DFT results

MnGeSi2N5 (P-1) by r2SCAN meta-GGA => formation energy -0.81 eV per atom
SnGaZnCu4Mn (P4/mmm) by WC (remark: doubtful: it includes the strain energy of another functional's geometry) => formation energy 0.01 eV per atom
V4MgO10 (P-1) by r²SCAN+U => formation energy -2.47 eV per atom
GdIn3O6 (Pc) by r2SCAN meta-GGA => formation energy -2.29 eV per atom
Au2SbAs (R-3m) by r2SCAN meta-GGA => formation energy 0.07 eV per atom
AlCo6La12 (Im-3) by r2SCAN meta-GGA => formation energy -0.04 eV per atom
VLa2ZnO6 (R-3) by r²SCAN+D3(BJ) => formation energy -3.08 eV per atom
Ca3NbO5 (Cmc21) by r2SCAN meta-GGA => formation energy -3.07 eV per atom
MgFe(CO3)2 (P-1) by r²SCAN+U => formation energy -1.96 eV per atom
Ga2Sc8Ge (C2/m) by r2SCAN meta-GGA => formation energy -0.43 eV per atom
Ba2GeSe4 (P21/m) by PET-OMat-S (machine-learned potential) => formation energy -1.35 eV per atom
AlGaCu2O4 (P2/m) by r2SCAN meta-GGA => formation energy -1.89 eV per atom
GaW2Ta (P4/mmm) by r2SCAN meta-GGA => formation energy 0.08 eV per atom
PdSeS (P3m1) by r²SCAN+rVV10 => formation energy -0.28 eV per atom
Ir2Sc2FeNa3O9 (P-6m2) by r2SCAN meta-GGA => formation energy -2.07 eV per atom
MnVB3 (Cmcm) by r2SCAN meta-GGA => formation energy -0.67 eV per atom
CaLi4P2 (Cmmm) by r2SCAN meta-GGA => formation energy -0.69 eV per atom
LaMg2Ge (P4/mmm) by r2SCAN meta-GGA => formation energy -0.35 eV per atom
antiperovskite K3OBr by r2SCAN meta-GGA => formation energy -1.50 eV per atom
ThRa3Se7 (Imm2) by r²SCAN+rVV10 => formation energy -1.85 eV per atom
Bi2Sr5OSe (P4/mmm) by MACE-MPA-0 (machine-learned potential) => formation energy -1.59 eV per atom
Mo1.5Cr1.5Ge (Pm-3n), random-alloy phase by r2SCAN meta-GGA => formation energy -0.02 eV per atom
Ca3Mg2Sb4 (C2/m) by r²SCAN+rVV10 => formation energy -0.92 eV per atom
ZrCu2Se3 (P2_1/m) by r²SCAN+rVV10 => formation energy -0.83 eV per atom
Nb4Ta3CN6 (P3m1) by DFT-LDA (remark: doubtful: it includes the strain energy of another functional's geometry) => formation energy -1.39 eV per atom
InTi4SbN2 (P-6m2) by r2SCAN meta-GGA => formation energy -1.16 eV per atom
CuCo3VTa (R3m) by SOGGA11 => formation energy -0.03 eV per atom
ReWNb2Se8 (Pmm2) by r2SCAN meta-GGA (remark: doubtful: it includes the strain energy of another functional's geometry) => formation energy -0.69 eV per atom
Ir5RuHf6 (P2/m) by r2SCAN meta-GGA => formation energy -0.95 eV per atom
VMoFe2 (P4/mmm) by r2SCAN meta-GGA => formation energy 0.07 eV per atom
TlPaNpO6 (Imma) by r2SCAN meta-GGA => formation energy -2.93 eV per atom
Al4Ir4Ba (I4/mmm) by r²SCAN+rVV10 => formation energy -0.87 eV per atom